Computed values

When AISe (AgInSe₂) [P3m1] is calculated with WC, the volume of the conventional unit cell (4 atoms) is 110.3 Å³.

We ran r2SCANh on BiMg₁₆Sb₇N₂₄ [Pm] and found that its unit-cell volume is 648.0 Å³, its number of formula units Z is 1 and its volume per atom is 13.50 Å³.

We ran PET-OMAD-S (machine-learned potential) on magnesium germanium nitride (MgGeN₂) [I4̄2d] and found that its cell volume (Z = 4) is 188.5 Å³.

When MgZn3O4 [Cm] is calculated with PET-MAD-S 1.6 (machine-learned potential), the unit cell volume is 188.9 Å³, the number of formula units Z is 2 and the volume per atom is 11.80 Å³.

We ran HSEsol on YInAl₂ [P4/mmm] and found that its unit cell volume is 81.17 Å³, its number of formula units Z is 1 and its volume per atom is 20.29 Å³.

When LiRhF₄ [Cmmm] is calculated with Hartree-Fock+SOC, the cell volume is 138.6 Å³, the number of formula units Z is 2 and the volume per atom is 11.55 Å³.

We ran vdW-DF3-opt2 on LaH₂I [P3̄m1] and found that its unit-cell volume (8 atoms) is 163.5 Å³.

We ran r2SCAN on Hf₃WCN₃ [Amm2] and found that its cell volume V is 182.8 Å³ and its number of atoms in the cell is 16.

When TbAgS2 [P-421m] is calculated with r2SCAN, the cell volume (8 atoms) is 176.1 Å³.

When Janus SnSSe [P3m1] is calculated with LDA, the cell volume V is 69.33 Å³ and the number of atoms in the cell is 3.

We ran r2SCAN on Nb₅CuB₃ [Pmc2₁] and found that its conventional cell volume is 932.4 Å³ and its number of atoms in the cell is 72.

When NiInAlO4 [P2221] is calculated with r2SCAN+U, the cell volume (28 atoms) is 308.8 Å³.